When BiIn3S6 [P21/m] is calculated with r2SCAN+rVV10 shifted to the HSE06 gap, the index of refraction at 589 nm approximately perpendicular to the bc-plane is 3.16, the n (λ = 589 nm, E at 10° to c) is 3.26 and the index of refraction along b at a wavelength of 589 nm is 3.32. When GdGaO3 [Pnma] is calculated with HSE, the computed bandgap is 5.67 eV. We ran HSE on monoclinic PaCl5 [No. 15] and found that its computed bandgap is 3.83 eV. When orthorhombic Ba2MgHfS5 [No. 36] is calculated with r2SCAN+rVV10 shifted to the HSE06 gap, the n_a(589 nm) is 2.56, the index of refraction along b at a wavelength of 589 nm is 2.53 and the refractive index n_c at 589 nm is 2.38. We ran r2SCAN+rVV10 on Zn(0001) on MgO(001) (rock salt structure) and found that its metal–substrate distance is 2.83 angstrom. We ran HSE on monoclinic CsThS2F [No. 11] and found that its computed minimum vertical gap between the valence and conduction bands is 3.90 eV, its bandgap calculated with spin–orbit coupling (SOC) is 3.88 eV and its computed lowest direct energy gap with spin–orbit effects is 3.88 eV. When a F dopant on an O site in orthorhombic Na2PdO2 [No. 71] is calculated with r2SCAN with HSE06 band edges, the zero-phonon energy for electron capture at a centre of charge +1 is 1.67 eV, the reorganization energy for electron capture by the q = +1 defect is 0.59 eV, the average phonon energy ⟨ħω⟩ for electron trapping at a defect of charge +1 is 48 meV, the lower-bound estimate of the Huang–Rhys parameter S for electron trapping in charge state +1 is 12.3, the classical CC-diagram barrier to nonradiative electron trapping by a defect of charge +1 is 0.50 eV and the vertical emission energy for radiative electron capture by the +1 state is 1.08 eV. We ran MPB, on r2SCAN with the gap of HSE06 on chalcopyrite CuInS2 [No. 122] and found that its smallest centre-to-centre separation of a waveguide pair at λ = 1310 nm is 1125 nm. We ran HSE on PaOBr [R-3m] and found that its computed bandgap is 1.06 eV. We ran HSE on rock-salt CdO (biaxial ε_∥ = -0.8%, (001) plane) and found that its softest optical mode frequency at q = 0 (negative if unstable) is 221.9 cm⁻¹. When orthorhombic KHg2AlS4 [No. 23] is calculated with GGA-PBEsol, the bulk modulus is 25 GPa. We ran WC on rhombohedral SrAu2Zn [No. 166] and found that its computed bandgap is 0.00 eV. When valence-band holes in cubic ordered Ga0.875Al0.125Sb [No. 216] is calculated with HSE06 + SOC, the maximum PF/τ at 300 K is 4.3 ×10¹⁰ W/(m K² s), the maximum PF/τ at 600 K is 16 ×10¹⁰ W/(m K² s) and the maximum PF/τ at 900 K is 32 ×10¹⁰ W/(m K² s). We ran HSE on cubic Ag3SO4F [No. 215] (remark: without LO-TO splitting) and found that its maximum zone-center phonon frequency (no LO-TO splitting) is 1084 cm⁻¹. When tetragonal Ba2Pt4ZnAs3 [No. 115] is calculated with r²SCAN, the electric field gradient V_zz at Ba is 2.23 ×10²¹ V/m², the η_Q(Ba) is 0.77, the Ba quadrupolar coupling constant C_Q (absolute value) is 12.7 MHz, the position of the highest-frequency peak in the barium NQR spectrum is 6.96 MHz, the electric field gradient V_zz at Zn is 3.46 ×10²¹ V/m² and the η_Q(Zn) is 0.00. We ran r²SCAN on tetragonal WFePt2 [No. 123] and found that its nearest-neighbour Fe–Pt distance is 2.73 angstrom and its W–W nearest-neighbor distance is 2.73 angstrom. When Ti5Cu3Al2 [P3m1] is calculated with mBEEF, the electronic DOS in a window of about ±0.2 eV centered on the Fermi energy is 0.750 states/eV per atom. We ran r2SCAN+rVV10 on triclinic C24H16F4I2N2 [No. 2] and found that its nearest-neighbour C–H distance is 1.08 angstrom, its nearest-neighbour C–N distance is 1.33 angstrom, its nearest-neighbour C–F distance is 1.34 angstrom, its C–C nearest-neighbor distance is 1.39 angstrom and its nearest-neighbour C–I distance is 2.12 angstrom. When amorphous Se-As-Sb (31 at.% As and 29 at.% Sb, balance Se) is calculated with r²SCAN (remark: a learned potential made the glass), the low-frequency dielectric constant is 22.1. When triclinic C18H4F10N2O [No. 1] is calculated with r2SCAN+rVV10, the mean Bader effective charge Q_B of C is 0.55 e, the mean Bader effective charge Q_B of H is 0.11 e, the mean Bader effective charge Q_B of O is -1.14 e, the mean Bader effective charge Q_B of N is -1.26 e and the mean Bader effective charge Q_B of F is -0.67 e. When trigonal TiCr3Ge2C2 [No. 156] is calculated with r²SCAN, the net magnetization is 0.21 T and the spin polarization P at the Fermi energy is 7 %. We ran r2SCAN+DMFT at 600 K with a fixed double counting, paramagnetic on cubic CoCu7 [No. 225] (double counting: fixed, bands: r2scan, kelvin: 600) and found that its paramagnetic DMFT band gap is 0.0 eV, its largest long-lived local moment of the paramagnet along a single axis from dynamical mean-field theory is 0.87 μ_B and its largest instantaneous local magnetic moment along one axis from DMFT is 1.54 μ_B. We ran MACE-MPA-0 (machine-learned potential) on a neutral missing Ti atom in tetragonal Ti2ZnAl [No. 123] (pure-element reservoirs, 32-atom supercell) and found that its defect formation enthalpy ΔH_f is 2.01 eV. When monoclinic ordered CsK0.5Rb0.5AuP [No. 6] is calculated with GGA-PBEsol (remark: doubtful), the electron band mass is 0.50 m_e. When Ba2SbI [R-3m] is calculated with r²SCAN, the net magnetic moment μ is 0.00 μB/atom. We ran r2SCAN+rVV10 on rhombohedral La4BiTe3 [No. 166] and found that its occupied Bi 6p band centre relative to E_F is -2.35 eV, its electron occupation of the 5s subshell per tellurium atom is 1.6, its occupied Te 5s band centre relative to E_F is -12.23 eV, its electron occupation of the 5p subshell per tellurium atom is 4.4 and its occupied Te 5p band centre relative to E_F is -4.00 eV. When monoclinic ErS2 [No. 14] is calculated with r²SCAN, the enthalpy of formation is -1.98 eV/atom. When monoclinic Tl3Sr2CeSe6 [No. 12] is calculated with r2SCAN+rVV10, the bare plasma frequency ω_pl is 1.62 eV, the v_F,rms is 2.22 ×10⁵ m/s, the electrical resistivity times electron MFP is 44.9 ×10⁻¹⁶ Ω m², the minimum plasma frequency is 1.23 eV, the maximum plasma frequency is 2.07 eV and the resistivity–mean free path product along the best axis is 29.5 ×10⁻¹⁶ Ω m². When a-Pr0.6Al0.4O1.5 in contact with gallium nitride is calculated with r²SCAN (remark: a learned potential made the glass), the insulator mass density ρ is 5.242 g/cc and the optical permittivity of the dielectric is 3.567. When stannite Cu2ZnSiTe4 (+1.5% uniaxial strain parallel to [110]) is calculated with r²SCAN, the E(ε) − E(0) is 1.347 meV atom⁻¹ and the uniaxial stress (+ tensile, − compressive) is 1.078 GPa. We ran r2SCAN+U+rVV10 on rhombohedral Fr3VBr6 [No. 167] and found that its electric field gradient V_zz at Br is 20.8 ×10²¹ V/m², its η_Q(Br) is 0.05, its Br quadrupolar coupling constant C_Q (absolute value) is 155 MHz and its position of the highest-frequency peak in the bromine NQR spectrum is 77.5 MHz. We ran HSE on triclinic C16H10HgN4O2 [No. 2] and found that its computed minimum vertical gap between the valence and conduction bands is 2.68 eV, its bandgap calculated with spin–orbit coupling (SOC) is 2.67 eV and its computed lowest direct energy gap with spin–orbit effects is 2.67 eV.